Computed values

According to Boltzmann equation in r2SCAN, with Mg's mass set to 61, YbMg2Bi2 (space group P-3m1) (temperature: 300, mass of: Mg, mass: 61.0) has a r²SCAN BTE mode-averaged phonon linewidth normalized by frequency at room temperature with mass substitution on one element of 1.38 %, a coherence fraction κC/(κP + κC) at room temperature from r2SCAN BTE calculations with one element's mass modified of 2.19 %, a four-phonon contribution to the total scattering rate of heat-carrying phonons at room temperature with one element's mass modified (BTE, r2SCAN) of 12.4 % and a mean free path above which phonons carry half of the heat at room temperature (Boltzmann transport equation, r²SCAN, altered mass for one element) of 19.2 nm.